Simulation summary

MoVTi2Te5 (space group P-1, no. 2)
functional: r2SCAN+rVV10
volume: 24.5 Å³ per atom

Au4K2AsP (space group Pc, no. 7), 2 + 2 superlattice
functional: DFT (r2SCAN)
volume: 31.2 Å³ per atom

AlGaCu2Ni2Ti2 (space group P-4m2, no. 115)
functional: DFT (r2SCAN)
volume: 12.8 Å³ per atom

BaMoPO6 (space group P312)
functional: DFT (r2SCAN)
remark: not the ground state
volume: 13.7 Å³ per atom